Calculated properties

Compound  Space group  Method  Unit cell volume (16 atoms) [Å³]
NbSI2  C2  rev-vdW-DF2  496.5